formula, symmetry, method, remark, median of the optical transition energies [eV]
AlB3N2P2, No. 8, TASK, -, 7.053
RbIO3, No. 31, GGA-PBEsol, doubtful, 6.544
YSbCu2Te4, No. 10, GGA-PBEsol, -, 2.662